Calculated properties

At the r2SCAN meta-GGA level, perovskite-type Rh<sub>3</sub>PrB shows a site moments without 4f moments (Rh) of 0.22 μB.